Computed values

r2SCAN+rVV10, harmonic, at constant volume gives rocksalt terbium monotelluride (TbTe) (element: Te) a harmonic vibrational heat capacity at 298 K calculated with r2SCAN of 48.8 J/(mol K).

r2SCAN+U+rVV10 predicts that Al2TiCl8 (space group C2/c) has a Cv (T = 50 K) of 86 J/(mol K), a Cv (T = 100 K) of 155 J/(mol K), a Cv (T = 200 K) of 219 J/(mol K), a Cv (T = 298 K) of 244 J/(mol K), a Cv (T = 600 K) of 266 J/(mol K) and a Cv (T = 1000 K) of 272 J/(mol K).